DFT results

With r²SCAN+rVV10, we obtain for Li<sub>2</sub>Rb<sub>2</sub>Se<sub>4</sub>Ti (#132) an energy above the convex hull of 0.0 meV atom⁻¹, a cohesive energy E<sub>c</sub> of 3.76 eV/atom and a mass per unit volume of 3.65 g/cc.

With r²SCAN+D3(BJ)-ATM, we obtain for ordered AlP<sub>0.5</sub>Sb<sub>0.5</sub> (#26) (uniaxial ε_[001] = +2.4%, ε<sub>⊥</sub> = 0) a lowest q = 0 optical phonon frequency ν<sub>opt</sub> (minus sign if imaginary) of 60.05 cm^-1.

Calculations on CuGa<sub>2</sub>Mg<sub>3</sub> (#72) with r²SCAN yield an average net Bader charge per Mg atom of 1.49 e, an average net Bader charge per Cu atom of -0.52 e and an average net Bader charge per Ga atom of -1.97 e.

Calculations on CsFeO<sub>5</sub>Rb<sub>5</sub>Zn (#8) with r²SCAN+U yield a maximum integrated spin magnetization within an atomic sphere of 3.23 Bohr magnetons.